compound; symmetry; method; volume of the conventional unit cell (Z = 4) [Å³]
BRe3; Cmcm; HSEsol; 192.2